Simulation summary

1. Ba₆Cd₂In (Fmmm): r²SCAN 400–700 nm absorption cross section per volume of a sphere in water in the small-particle limit 41 μm²/μm³, 700–1350 nm absorption cross section per volume of a sphere in water in the small-particle limit 8.9 μm²/μm³
2. NbCo₄Ga (F4̄3m): r²SCAN 400–700 nm absorption cross section per volume of a sphere in water in the small-particle limit 11 μm²/μm³, 700–1350 nm absorption cross section per volume of a sphere in water in the small-particle limit 3.5 μm²/μm³